1. Co3Ni in P2_1/m: r2SCAN relative change in magnetic moment per unit volumetric strain, (dM/M)/(dV/V) 0.58, bulk modulus (K) 223 GPa